Calculations on Ag2CuMgF6 [P21/c, No. 14] with r2SCAN+U yield a principal EFG component Vzz at the Ag site of 2.90 ×10²¹ V/m², an Ag-site field-gradient asymmetry parameter of 0.90, a principal EFG component Vzz at the Cu site of 29.7 ×10²¹ V/m², a Cu-site field-gradient asymmetry parameter of 0.03, a modulus of the copper nuclear quadrupole coupling e²Qq/h of 158 MHz and a frequency of the uppermost Cu NQR line of 79.1 MHz.
With DFT-r2SCAN, we obtain for MoFeB [Pmma] a heat of formation of -0.32 eV per atom.
With DFT-r2SCAN, we obtain for SrRh2Al10 [Cmcm] an elastic shear modulus of 77.3 GPa, a Young modulus of 188 GPa, a Poisson's ratio of 0.22, a mass per unit volume of 4.35 g/cm3, a bulk modulus of elasticity of 110 GPa and a universal elastic anisotropy index of 0.02.
Calculations on GeSb2Se4 [R3m, No. 160] with r2SCAN+rVV10 yield a Pugh's ratio B/G of 1.58, a longitudinal speed of sound of 3.42 km/s, a transverse speed of sound of 2.00 km/s, a vm of 2.22 km/s, a ΘD of 223 K and a minimal lattice thermal conductivity (k_min) of 0.47 W/(m·K).
Calculations on La3Pd8Zn3 [C2/m, No. 12] with DFT-r2SCAN yield a Fermi-level DOS projected onto La 5d orbitals (per eV per La atom) of 0.76, a Fermi-level DOS projected onto La 4f orbitals (per eV per La atom) of 0.087, a Fermi-level DOS projected onto Pd 4d orbitals (per eV per Pd atom) of 0.21 and a Fermi-level DOS projected onto Zn 3d orbitals (per eV per Zn atom) of 0.012.
Calculations on Ba2V4Te3O18 [C2/c, No. 15] with DFT-r2SCAN yield a heat of formation of -2.26 eV per atom.
With DFT-HSE06, we obtain for TiV2Ru [F-43m, No. 216] (pressurized to 3 GPa) a lowest zone-center optical phonon frequency (negative if imaginary) of 217.3 cm-1.
Calculations on NdPt4In [F-43m, No. 216] with DFT-r2SCAN yield a Fermi-level DOS projected onto Nd 5d orbitals (per eV per Nd atom) of 0.34, a Fermi-level DOS projected onto Pt 5d orbitals (per eV per Pt atom) of 0.43, a Fermi-level DOS projected onto In 5s orbitals (per eV per In atom) of 0.045 and a Fermi-level DOS projected onto In 5p orbitals (per eV per In atom) of 0.60.
Calculations on positive charge carriers (holes) in HoBi2O4Br [P4/mmm, No. 123] with DFT-HSE06 yield a peak thermoelectric power factor per relaxation time at 300 K for a thermopower magnitude of 100 μV/K or more of 10 ×10¹⁰ W/(m K² s).
Calculations on a Zr-on-In substitution in ZnIn2SnP4 [I-42m, No. 121] with r2SCAN with HSE06 band edges (remark: further charges may be stable) yield an E_ZPL (hole capture, initial charge 0) of 1.12 eV, a Franck-Condon shift dFC for capture of a hole by a center of charge 0 of 0.11 eV, an emission maximum assuming radiative hole capture by a center of charge 0 of 1.02 eV and a photoluminescence linewidth at 300 K for recombination of a valence-band hole with the defect in charge state 0 of 0.17 eV.
Calculations on La3Co2Ga9 [Immm, No. 71] with DFT-r2SCAN yield a heat of formation of -0.51 eV per atom.
With r2SCAN+rVV10, we obtain for cubic lanthanum monosulfide (100) on a cubic iridium(100) substrate, coincidence cell 2 an interface separation energy of 3.17 J m⁻², a shortest nearest-neighbour distance across the interface of 2.78 Å and a V_CPD of -3.62 eV.
With DFT-r2SCAN, we obtain for Sr2Cu7 [R-3m, No. 166] a D(EF) of 0.41 per eV per atom.
Calculations on Ga2HfF6 [P42/mnm, No. 136] with r2SCAN+rVV10 yield a heat of formation of -2.93 eV per atom.
Calculations on Ta3CoRu2 [Cmmm] with DFT-r2SCAN yield a mean atoms-in-molecules (AIM) charge on Ta of 1.08 e, a mean atoms-in-molecules (AIM) charge on Co of -0.68 e and a mean atoms-in-molecules (AIM) charge on Ru of -1.27 e.
Calculations on Zr2AlC MAX phase(10-11) surface with DFT-PBEsol yield a γ_surf of 2.01 J m⁻².
With DFT-r2SCAN, we obtain for ZnPdO2(114) surface [P42/mmc, No. 131] a γ_surf of 1.29 J m⁻².
With DFT-r2SCAN, we obtain for Pd3Se4 [Fd-3m] (remark: metallic, and in good metals electrons carry most of the heat) an electron thermal conductivity ke at 300 K (WF law) of 13 W/(m·K), a Pugh's ratio B/G of 5.94, a longitudinal speed of sound of 4.05 km/s, a transverse speed of sound of 1.50 km/s, a vm of 1.70 km/s, a ΘD of 184 K and a minimal lattice thermal conductivity (k_min) of 0.52 W/(m·K).
With DFT-HSE06, we obtain for the vacancy–Zn complex (V_Ga–Zn_Ga) in GaN (gallium mononitride) (remark: Zn_Ga–v_Ga can rearrange into a lower defect) a charge-state transition level (-1/-2) referenced to the VBM of 1.67 eV, a charge-state transition level (-1/-2) under the CBM of 1.53 eV, a charge-state transition level (-2/-3) referenced to the VBM of 2.20 eV and a charge-state transition level (-2/-3) under the CBM of 1.00 eV.
With DFT-r2SCAN, we obtain for Ba2GeSi2 [C2/m] a minimum Si–Si interatomic distance of 2.34 Å, a nearest-neighbour bond length d(Ge–Si) of 2.46 Å, a nearest-neighbour bond length d(Ba–Si) of 3.24 Å and a nearest-neighbour bond length d(Ba–Ge) of 3.37 Å.
With DFT-r2SCAN, we obtain for Li3Ga2(10-11) surface [R-3m, No. 166] (top layer Li, then Ga, Li and Ga) an outward shift δz of outer Li atoms with respect to mid-slab of 0.47 Å.
With DFT-r2SCAN, we obtain for SrNi4Ge4 [I4/m, No. 87] a mean atomic volume of 16.5 Å³ per atom.
With DFT-r2SCAN, we obtain for SrMn2GaAsO3 [I4mm, No. 107] a heat of formation of -1.74 eV per atom.
Calculations on V5Al4 [I4/mmm, No. 139] ((110) in-plane biaxial strain of +1%, no out-of-plane cell relaxation) with DFT-r2SCAN yield a density of states within about 0.2 eV of the Fermi energy of 0.532 states/eV per atom and an average in-plane normal stress (+ tensile, − compressive) of 3.336 GPa.
With DFT-r2SCAN, we obtain for Zr2TaSe [P4/nmm, No. 129] a heat of formation of -0.70 eV per atom.
With r2SCAN shifted to the HSE06 gap, we obtain for Sc3AlC3 [Pnma, No. 62] an index of refraction for a-polarized light (589 nm) of 4.95, a RI at 589 nm (along b) of 3.97 and a refractive index nc at 589 nm of 4.16.
Calculations on MgV4O10 [Amm2, No. 38] with r2SCAN+U yield a nearest-neighbour bond length d(V–O) of 1.56 Å and a nearest-neighbour bond length d(Mg–O) of 2.02 Å.
With r2SCAN+U+rVV10, we obtain for PbMnO3 (lead manganite) [P2/c, No. 13] a principal EFG component Vzz at the Pb site of -19.6 ×10²¹ V/m² and a Pb-site field-gradient asymmetry parameter of 0.45.
With r2SCAN+rVV10, we obtain for KF·2H2O [Pmc21] a Pugh's ratio B/G of 3.35, a longitudinal speed of sound of 4.58 km/s, a transverse speed of sound of 2.12 km/s, a vm of 2.39 km/s, a ΘD of 318 K and a minimal lattice thermal conductivity (k_min) of 0.98 W/(m·K).
Calculations on Na2Y(CO3)2(OH) [C2/c, No. 15] with r2SCAN+rVV10 yield an electron effective mass mn* (density of states) of 1.6 m_0, an effective conduction band density of states (300 K) of 4.9e+19 cm^-3, an energy offset of the second conduction band from the first of 0.23 eV, a mh* of 43 m_0, a density-of-states mass md* for holes of 21 m_0 and a valence band effective density of states Nv at 300 K of 2.5e+21 cm^-3.
Calculations on HfZrW2Ag2 [Imma, No. 74] with DFT-r2SCAN yield a heat of formation of -0.01 eV per atom.
With r2SCAN+rVV10, we obtain for K2Ce2MgSe6 [C2/m, No. 12] an average QTAIM atomic volume of K of 22.3 Å3, an average QTAIM atomic volume of Ce of 19.4 Å3, an average QTAIM atomic volume of Mg of 6.5 Å3 and an average QTAIM atomic volume of Se of 40.0 Å3.